Calculated properties

crystal & symmetry & functional & result \\
\hline
Bi$_{2}$O$_{6}$W & Aea2, No. 41 & PBEsol & cell volume 493.7 Å³; number of atoms in the cell 36; volume per atom 13.71 Å³ \\
C$_{3}$NbVW & Imm2, No. 44 & r2SCAN & volume of the conventional unit cell 122.7 Å³; number of formula units Z 2; volume per atom 10.22 Å³ \\